DFT results

Compound & Symmetry & Case & Functional & Remark & Result \\
\hline
amorphous Ti–Ba–O (27 at.% Ti, 9.5 at.% Ba and 63.5 at.% O) & - & - & r²SCAN+rVV10 & a learned potential made the glass & constant-volume specific heat (harmonic approximation, 100 K) 0.218 J g⁻¹ K⁻¹; constant-volume specific heat (harmonic approximation, 150 K) 0.326 J g⁻¹ K⁻¹; constant-volume specific heat (harmonic approximation, 200 K) 0.410 J g⁻¹ K⁻¹; constant-volume specific heat (harmonic approximation, 250 K) 0.473 J g⁻¹ K⁻¹; constant-volume specific heat (harmonic approximation, 300 K) 0.519 J g⁻¹ K⁻¹; constant-volume specific heat (harmonic approximation, 400 K) 0.579 J g⁻¹ K⁻¹ \\
cubic magnesium chromium telluride (MgCr₂Te₄) & #227 & - & r²SCAN+rVV10 & - & compression modulus 55 GPa \\
orthorhombic Sr-Cu-Sn compound SrCuSn₂ & #63 & - & r2SCAN meta-GGA & - & density 6.33 g/cm³; formation energy with respect to competing phases -7 meV per atom; cohesive energy per atom 3.52 eV/atom; density of states at the Fermi level 0.32 per eV per atom \\
orthorhombic Tm-Au-Al compound TmAuAl₂ & #63 & - & r2SCAN meta-GGA & - & formation energy -0.72 eV/atom \\
monoclinic potassium silver sulfide (KAgS₂) & #15 & - & r²SCAN+SOC & - & spin splitting of the valence band 0.00 meV; valence-band spin-splitting coefficient α 0.00 eV Å; conduction-band spin splitting Δc 0.00 meV; conduction-band spin-splitting coefficient α 0.00 eV Å \\
quartz (SiO₂) & #154 & N–Na defect pair (N_O–Naᵢ) & HSE06 hybrid DFT & shallow levels aren't counted & maximum stable defect charge q 1 e \\
LaAuSb2 & P4/nmm & - & PBEsol+SOC & - & ρ(300 K) 40.0 μΩ·cm \\
orthorhombic lanthanum tin germanide (LaSnGe) & #63 & - & r2SCAN meta-GGA & - & compression modulus 64 GPa \\